{"compound": "NbSe5", "space_group": "Cmcm, orthorhombic", "system": "2D sheet, 2 layers", "method": "rVV10", "cleaving energy [J m⁻²]": 0.36}
{"compound": "WReS2Se2", "space_group": "Cm, monoclinic", "system": "2D sheet, 1 layer", "method": "r2SCAN+D3(BJ)", "cleaving energy [J m⁻²]": 0.47}
{"compound": "ordered Zr0.5Ti0.5I2", "space_group": "Cm, monoclinic", "system": "2D sheet, 2 layers", "method": "MACE-MPA-0+D3(BJ) (machine-learned potential)", "cleaving energy [J m⁻²]": 0.33}
{"compound": "GaAlSeS", "space_group": "P-3m1, trigonal", "system": "2D sheet, 4 layers", "method": "LDA", "cleaving energy [J m⁻²]": 0.17}
{"compound": "FeTa2S6", "space_group": "C2/m, monoclinic", "system": "2D sheet, 1 layer", "method": "r2SCAN+rVV10", "cleaving energy [J m⁻²]": 0.34}
{"compound": "Ta5S8", "space_group": "C2/m, monoclinic", "system": "2D sheet, 1 layer", "method": "r2SCAN+D3(BJ)", "cleaving energy [J m⁻²]": 0.53}
{"compound": "ordered In0.5Ga0.5S", "space_group": "P63mc, hexagonal", "system": "2D sheet, 2 layers", "method": "r2SCAN+D3(BJ)", "cleaving energy [J m⁻²]": 0.28}
{"compound": "Ni5AlSe2", "space_group": "I4/mmm", "system": "sheet, 1 layer", "method": "rVV10", "cleaving energy [J m⁻²]": 0.53}
{"compound": "Au2SbF8", "space_group": "C2/m, monoclinic", "system": "2D sheet, 1 layer", "method": "rev-vdW-DF2", "remark": "doubtful", "cleaving energy [J m⁻²]": 0.22}
{"compound": "RhGaSe3", "space_group": "P21/m, monoclinic", "system": "2D sheet, 2 layers", "method": "r2SCAN+D3(BJ)", "remark": "doubtful: differences from other cells or methods may come from unequal k-meshes, smearings or other settings", "cleaving energy [J m⁻²]": 0.35}
{"compound": "TaSe2", "space_group": "R-3m", "system": "sheet, 3 layers", "method": "vdW-DF2", "cleaving energy [J m⁻²]": 0.29}
{"compound": "Ti2PS2", "space_group": "R-3m, rhombohedral", "system": "2D sheet, 1 layer", "method": "r2SCAN+D3(BJ)", "cleaving energy [J m⁻²]": 0.50}
{"compound": "CaOBr", "space_group": "C2/m, monoclinic", "system": "2D sheet, 3 layers", "method": "HSE06+D3", "cleaving energy [J m⁻²]": 0.16}
{"compound": "SnPtS2Se2", "space_group": "C2/m", "system": "sheet, 2 layers", "method": "PET-OMat-S+D3(BJ) (machine-learned potential)", "cleaving energy [J m⁻²]": 0.49}
{"compound": "CdI2", "space_group": "P-3m1, trigonal", "system": "2D sheet, 1 layer", "method": "rVV10", "cleaving energy [J m⁻²]": 0.27}
{"compound": "ordered MoS1.5Te0.5", "space_group": "C2/m, monoclinic", "system": "2D sheet, 3 layers", "method": "HSE06+D3", "cleaving energy [J m⁻²]": 0.36}
{"compound": "GeSe", "space_group": "R-3m, rhombohedral", "system": "2D sheet, 4 layers", "method": "rVV10", "cleaving energy [J m⁻²]": 0.37}
{"compound": "InSb3STe5", "space_group": "Cm, monoclinic", "system": "2D sheet, 1 layer", "method": "HSE06+D3", "cleaving energy [J m⁻²]": 0.25}
{"compound": "MgBi2Te4", "space_group": "R-3m, rhombohedral", "system": "2D sheet, 2 layers", "method": "r2SCAN+rVV10", "cleaving energy [J m⁻²]": 0.30}
{"compound": "ordered MgBr0.5I1.5", "space_group": "Pm, monoclinic", "system": "2D sheet, 1 layer", "method": "PET-MAD-S 1.6+D3(BJ) (machine-learned potential)", "cleaving energy [J m⁻²]": 0.19}
{"compound": "Hf3SnSe8", "space_group": "P2/m, monoclinic", "system": "2D sheet, 1 layer", "method": "HSE06+D3", "cleaving energy [J m⁻²]": 0.23}
{"compound": "RhTeBr", "space_group": "P21/m, monoclinic", "system": "2D sheet, 1 layer", "method": "rVV10", "cleaving energy [J m⁻²]": 0.39}
{"compound": "Lu2SnCl2", "space_group": "P-3m1, trigonal", "system": "2D sheet, 2 layers", "method": "rev-vdW-DF2", "cleaving energy [J m⁻²]": 0.22}
{"compound": "AlSiTe", "space_group": "R-3m, rhombohedral", "system": "2D sheet, 2 layers", "method": "rVV10", "cleaving energy [J m⁻²]": 0.33}
{"compound": "Bi4Sb2Se4Te5", "space_group": "Cm, monoclinic", "system": "2D sheet, 1 layer", "method": "rVV10", "cleaving energy [J m⁻²]": 0.40}
{"compound": "ordered GeS0.5Te0.5", "space_group": "Pmc21, orthorhombic", "system": "2D sheet, 2 layers", "method": "r2SCAN+rVV10", "cleaving energy [J m⁻²]": 0.48}
{"compound": "MnSbTe", "space_group": "P3m1, trigonal", "system": "2D sheet, 3 layers", "method": "r2SCAN+rVV10", "cleaving energy [J m⁻²]": 0.63}
{"compound": "Ti2VSn2S10", "space_group": "C2/m, monoclinic", "system": "2D sheet, 1 layer", "method": "r2SCAN+D3(BJ)", "cleaving energy [J m⁻²]": 0.35}
{"compound": "MoReS4", "space_group": "Pm, monoclinic", "system": "2D sheet, 1 layer", "method": "r2SCAN+D3(BJ)-ATM", "cleaving energy [J m⁻²]": 0.32}
{"compound": "NbS2H", "space_group": "R3m, rhombohedral", "system": "2D sheet, 2 layers", "method": "r2SCAN+D3(BJ)", "cleaving energy [J m⁻²]": 0.44}
{"compound": "InSbSeTe2", "space_group": "R-3m, rhombohedral", "system": "2D sheet, 2 layers", "method": "r2SCAN+D3(BJ)", "cleaving energy [J m⁻²]": 0.31}
{"compound": "CuSO4", "space_group": "P21/m, monoclinic", "system": "2D sheet, 1 layer", "method": "r2SCAN+D3(BJ)", "remark": "not the ground state", "cleaving energy [J m⁻²]": 0.27}